Computed values

| Formula | Symmetry | Functional | Result |
|---|---|---|---|
| CaMgSi2O6 | No. 15 | r²SCAN | second-order elastic constant C46 5.9 GPa |
| FeAlSi2 | No. 63 | r²SCAN | second-order elastic constant C11 260 GPa; second-order elastic constant C12 106 GPa; second-order elastic constant C13 121 GPa; second-order elastic constant C22 342 GPa; second-order elastic constant C23 61.2 GPa; second-order elastic constant C33 295 GPa |
| Li2VF5 | C2/c | r²SCAN+U | second-order elastic constant C46 2.1 GPa |
| La2Cu3InGa4 | No. 115 | r²SCAN | second-order elastic constant C11 160 GPa; second-order elastic constant C12 32.4 GPa; second-order elastic constant C13 67.2 GPa; second-order elastic constant C33 134 GPa; second-order elastic constant C44 59.5 GPa; second-order elastic constant C66 39.8 GPa |
| C11H14Ag2I3NS2 | No. 2 | r²SCAN+rVV10 | second-order elastic constant C44 7.8 GPa; second-order elastic constant C55 4.4 GPa; second-order elastic constant C66 6.7 GPa; second-order elastic constant C14 0.1 GPa; second-order elastic constant C15 -0.3 GPa; second-order elastic constant C16 0.3 GPa |
| Ba6AlSb2 | P-62m | r²SCAN+rVV10 | second-order elastic constant C11 30.6 GPa; second-order elastic constant C12 26.7 GPa; second-order elastic constant C13 12.6 GPa; second-order elastic constant C33 38.3 GPa; second-order elastic constant C44 17.0 GPa |
| LiH4IO6·H2O | No. 2 | r²SCAN+rVV10 | second-order elastic constant C45 3.2 GPa; second-order elastic constant C46 -4.3 GPa; second-order elastic constant C56 4.2 GPa |
| Sc4SnSiC2 | P-6m2 | r²SCAN | second-order elastic constant C11 208 GPa; second-order elastic constant C12 63.9 GPa; second-order elastic constant C13 43.5 GPa; second-order elastic constant C33 230 GPa; second-order elastic constant C44 68.5 GPa |